Computed values

Ag$_4$TeSe$_5$ (I4/m, tetragonal) by LAK -> volume of the unit cell (20 atoms) 480.0 Å³
SnGeSc2Te5 (Cm) by DFT-PBE -> volume of the unit cell (Z = 2) 556.6 Å³
In$_2$AlNSb$_2$ (P3m1, trigonal) by DFT-PBEsol -> unit cell volume (6 atoms) 153.2 Å³, volume per atom 25.54 Å³
Zr$_2$Mo$_2$C$_3$ (R-3m, rhombohedral) by DFT-r2SCAN -> unit cell volume (hexagonal axes) 273.2 Å³, number of atoms in the cell 21, volume per atom 13.01 Å³
rhombohedral BaH6Pt (R-3, no. 148) by r2SCAN+rVV10 -> cell volume (hexagonal axes) 281.3 Å³, number of formula units Z 3
Cs4CdC16 (P-3m1) by DFT-PBEsol -> volume of the conventional unit cell (21 atoms) 462.8 Å³, volume per atom 22.04 Å³
monoclinic InGaAl4N5As (Cm, no. 8) by HISS -> unit-cell volume (Z = 2) 304.3 Å³, volume per atom 12.68 Å³
Sc6Al2CN (Fm-3m) by r2SCAN+rVV10 -> cell volume V 705.3 Å³, number of formula units Z 4
HfSi$_6$ (Cmcm, orthorhombic) by DFT-r2SCAN -> unit cell volume 537.9 Å³, number of atoms in the cell 28
TiNb$_4$ (R-3m, rhombohedral) by DFT-PBEsol -> unit cell volume (hexagonal axes) 259.5 Å³, number of atoms in the cell 15, volume per atom 17.30 Å³
Co$_2$Al$_2$S$_5$ (P3m1, trigonal) by r2SCAN+rVV10 -> cell volume (Z = 1) 166.1 Å³
Cs$_2$YScTe$_4$ (P-3m1, trigonal) by DFT-PBEsol -> cell volume 289.0 Å³, number of atoms in the cell 8, volume per atom 36.13 Å³
MnFePtNi (P4mm, tetragonal) by SevenNet-l3i5 (machine-learned potential) -> conventional cell volume 49.28 Å³, number of atoms in the cell 4
AgInSeS (I2$_1$2$_1$2$_1$, orthorhombic) by HISS -> unit-cell volume (16 atoms) 417.1 Å³
Sc$_3$Se (Cmcm, orthorhombic) by DFT-r2SCAN -> cell volume (16 atoms) 342.2 Å³, volume per atom 21.39 Å³
Mg2Hg2S2SeTe (Cm) by MACE-MPA-0 (machine-learned potential) -> volume of the conventional unit cell 459.6 Å³, number of formula units Z 2
TiTaO$_4$ (P-1, triclinic) by r2SCAN+U -> unit-cell volume 157.8 Å³, number of formula units Z 2
Y$_4$GaSb (I4mm, tetragonal) by DFT-r2SCAN -> unit cell volume 331.9 Å³, number of atoms in the cell 12
hexagonal WC (P-6m2, hexagonal) by SCAN -> unit-cell volume 20.58 Å³, number of formula units Z 1
MgLa$_2$Zn$_3$Al$_4$ (P-4m2, tetragonal) by DFT-PBEsol -> unit cell volume (10 atoms) 202.8 Å³, volume per atom 20.28 Å³
FrTl$_2$TaO$_4$ (I-42m, tetragonal) by DFT-r2SCAN -> conventional cell volume (16 atoms) 366.8 Å³, volume per atom 22.93 Å³
YCuSnSe$_2$S (Cc, monoclinic) by DFT-PBEsol -> unit-cell volume (24 atoms) 535.3 Å³
ZrGe (Fm-3m, cubic) by rSCAN -> conventional cell volume 163.3 Å³, number of formula units Z 4, volume per atom 20.42 Å³
NaGaS$_2$ (I4/mcm, tetragonal) by MS1 -> unit cell volume (Z = 4) 355.5 Å³
TiNbZnIn (Pmmm, orthorhombic) by DFT-r2SCAN -> volume of the unit cell 69.08 Å³, number of atoms in the cell 4
AlIn2As3 (Cmc21) by HISS -> unit cell volume 622.8 Å³, number of formula units Z 4
TaSb$_3$O$_8$ (Pc, monoclinic) by r2SCAN+rVV10 -> unit cell volume (Z = 2) 315.1 Å³
AgNi$_3$PdSn (R3m, rhombohedral) by PET-OMat-S (machine-learned potential) -> volume of the conventional unit cell (hexagonal axes) 262.3 Å³, number of atoms in the cell 18
MnNb$_2$O$_6$ (C2/m, monoclinic) by DFT-r2SCAN -> unit cell volume 227.7 Å³, number of formula units Z 2, volume per atom 12.65 Å³
Ba3RhNbO7 (I4mm) by MACE-MPA-0 (machine-learned potential) -> unit-cell volume (24 atoms) 374.4 Å³
ThOS (P4/nmm) by vdW-DF2 -> unit cell volume (6 atoms) 115.1 Å³
HgTe (F-43m) by SevenNet-0 (machine-learned potential) -> unit cell volume 296.1 Å³, number of formula units Z 4